Simulation summary

At the rVV10 level, Ga2Te5 (digallium pentatelluride) (P-1) (remark: doubtful: it relaxed to a cell whose proportions differ from the given one's by over 8%) shows a conventional cell volume of 230.6 Å³ and a number of atoms in the cell of 7.